Computed values

Formula  Space group  Theory  Result
La4CuAg  P4/mmm  DFT-r2SCAN  shear modulus 20.0 GPa; Young's modulus 51.2 GPa; Poisson ratio 0.28; density 6.65 g/cm³; hydrostatic bulk modulus 39.1 GPa; universal anisotropy index 0.16
orthorhombic MgFeGaO4  Imma  r²SCAN+U  shear modulus 79 GPa; Young's modulus 207 GPa
hexagonal antiperovskite Ba3BiN  -  r²SCAN+rVV10  shear modulus 16.8 GPa; Young's modulus 42.3 GPa; Poisson ratio 0.26; density 6.30 g/cm³; hydrostatic bulk modulus 29.1 GPa; universal anisotropy index 2.0
trigonal Mn3(P2S6)S  P3m1  r²SCAN+rVV10  shear modulus 15 GPa; Young's modulus 37 GPa